* Sc3Au4Ga4 [#71]: r²SCAN ε″ (interband, 3 eV) 15, ε″ (interband, 5 eV) 8.3
* Sc2Mg2CuAu2Zn [#115]: r²SCAN ε″ (interband, 0.5 eV) 77, ε″ (interband, 0.75 eV) 50, ε″ (interband, 1 eV) 33, ε″ (interband, 1.25 eV) 19, ε″ (interband, 1.5 eV) 10, ε″ (interband, 2 eV) 6.8
* Y3Cu2Ag4 [#12]: r²SCAN ε″ (interband, 0.5 eV) 87, ε″ (interband, 0.75 eV) 57, ε″ (interband, 1 eV) 44, ε″ (interband, 1.25 eV) 28, ε″ (interband, 1.5 eV) 18, ε″ (interband, 2 eV) 9.1
* SrCaCd2Pb2 [#156]: r²SCAN ε″ (interband, 0.5 eV) 4.7, ε″ (interband, 0.75 eV) 9.0, ε″ (interband, 1 eV) 14, ε″ (interband, 1.25 eV) 20, ε″ (interband, 1.5 eV) 23, ε″ (interband, 2 eV) 51
* CaScGa2 [Amm2]: r²SCAN ε″ (interband, 0.5 eV) 32, ε″ (interband, 0.75 eV) 20, ε″ (interband, 1 eV) 19, ε″ (interband, 1.25 eV) 34, ε″ (interband, 1.5 eV) 21, ε″ (interband, 2 eV) 17
* BaMg4Cu [Pmma]: r²SCAN ε″ (interband, 0.5 eV) 84, ε″ (interband, 0.75 eV) 43, ε″ (interband, 1 eV) 33, ε″ (interband, 1.25 eV) 27, ε″ (interband, 1.5 eV) 22, ε″ (interband, 2 eV) 16
* Hf2Ir2Sn [#127]: r²SCAN ε″ (interband, 3 eV) 17, ε″ (interband, 5 eV) 14
* La2AuGa2 [C2/m]: r²SCAN ε″ (interband, 0.5 eV) 51, ε″ (interband, 0.75 eV) 39, ε″ (interband, 1 eV) 35, ε″ (interband, 1.25 eV) 28, ε″ (interband, 1.5 eV) 24, ε″ (interband, 2 eV) 18